First-principles data

| Compound | Symmetry | Functional | 450 nm reflectance [%] | 550 nm reflectance [%] | 633 nm reflectance [%] | 650 nm reflectance [%] |
|---|---|---|---|---|---|---|
| BiCaSn | Cmcm | r2SCAN+rVV10 | 66 | 66 | 69 | 69 |